DFT results

When holes in Sb2TeSe2 (space group R3m) is calculated with PBEsol on HSE06 bands with spin–orbit coupling (remark: The mobility isn't shown to be converged with the carriers' mesh of wavevectors; Its two meshes differ by a factor of 1.5 or more, so the mobility and what follows from it may be far off; The power factor isn't converged with the carriers' mesh of wavevectors), the effective density of states N_eff at 300 K is 0.65 ×10¹⁹ per cm³, the modelled thermopower at 300 K for a carrier density of 1 × 10¹⁸ cm⁻³ is 310 μV/K, the modeled (S²σ)_max at 300 K is 9.8 μW/(cm K²), the optical permittivity ε_opt is 26.2, the total dielectric constant (electronic + ionic) is 87.7 and the high-energy cut-off of the phonon spectrum is 24 meV. We ran PBEsol on HSE06 bands on electron transport in 3R-LaCuO2 (remark: Along at least one direction, the mobility isn't converged; The power factor isn't converged with the carriers' mesh of wavevectors) and found that its effective density of states N_eff at 300 K is 5.6 ×10¹⁹ per cm³, its modelled thermopower at 300 K for a carrier density of 1 × 10¹⁸ cm⁻³ is -510 μV/K, its modeled (S²σ)_max at 300 K is 7.9 μW/(cm K²), its optical permittivity ε_opt is 4.10, its total dielectric constant (electronic + ionic) is 12.0 and its high-energy cut-off of the phonon spectrum is 87 meV.